Simulation summary

PBEsol predicts that Zr2As (P-62m) has a volume of the unit cell of 173.8 Å³, a number of formula units Z of 3 and a volume per atom of 19.31 Å³.
rVV10 predicts that ZrTiMo2S8 (Cm) has a cell volume V of 469.2 Å³ and a number of formula units Z of 2.
rVV10 gives Sn4Se7S (Cm) a cell volume V of 639.1 Å³ and a number of formula units Z of 2.
PET-OMAD-S (machine-learned potential) gives Mg2GeSnN4 (Pc, monoclinic) a cell volume V of 205.7 Å³ and a number of atoms in the cell of 16.
PET-MAD-S 1.6 (machine-learned potential) predicts that InGaBP3 (P6_3mc, hexagonal) has a cell volume V of 227.3 Å³ and a number of atoms in the cell of 12.
r2SCAN gives Ta2Ga (I4/mcm, tetragonal) a volume of the unit cell (12 atoms) of 201.0 Å³ and a volume per atom of 16.75 Å³.
PET-OMAD-S (machine-learned potential) predicts that Zr2S (P63/mmc) has a cell volume V (Z = 2) of 118.1 Å³ and a volume per atom of 19.69 Å³.
r2SCAN gives Cs2Se (Fm-3m) a volume of the conventional unit cell of 601.9 Å³, a number of formula units Z of 4 and a volume per atom of 50.16 Å³.